Calculated properties

1. Zr5Al3C (P63/mcm): r2SCAN, harmonic minimum optical phonon frequency at q = 0 (r2SCAN, imaginary given as negative) 23 cm⁻¹, highest Γ-point phonon frequency without LO-TO splitting (r2SCAN) 657 cm⁻¹, lowest cell-doubling phonon frequency (r2SCAN, negative if imaginary) -7 cm⁻¹, highest phonon frequency calculated with r2SCAN 657 cm⁻¹